Within DFT-PBEsol, triclinic Br1 Cl5 Cs1 Sb1 Zn1 in No. 1 is found to have an average electron effective mass of 1.17 m0.
orthorhombic C6 Pb1 Si5 in No. 25 was studied in DFT (LDA) (remark: doubtful), where its average electron effective mass equals 0.30 m0.
Within DFT (r2SCAN), rhombohedral Co1 O12 Pu3 Rb2 in No. 166 is found to have an average electron effective mass of 1.80 m0.
monoclinic Co2 O9 Rh1 Sr3 in No. 5 was studied in r²SCAN+U, where its average electron effective mass equals 1.40 m0.
monoclinic Br3 I3 Ti2 in No. 6 was studied in r²SCAN+U+rVV10, where its average electron effective mass equals 7.50 m0.
rhombohedral Cd4 Mg1 S1 Te4 in No. 160 was studied in OFR2, where its average electron effective mass equals 0.12 m0.
Within rVV10, C18H16S2 in P21/c is found to have an average electron effective mass of 2.55 m0.
Within vdW-DF2, cubic F6 Ti1 Zn1 in No. 225 (remark: doubtful) is found to have an average electron effective mass of 8.00 m0.